crystal  space group  method  magnetic moment per formula unit [μB]
zirconium nickel boride (ZrNiB4)  P-62m  DFT-PBE  0.00